Calculated properties

We ran r2SCAN meta-GGA on RhPtAuIn (space group Pmmm, #47) and found that its absorption of a small sphere in water (400 to 700 nm) is 16 μm²/μm³ and its absorption of a small sphere in water (700 to 1350 nm) is 5.2 μm²/μm³.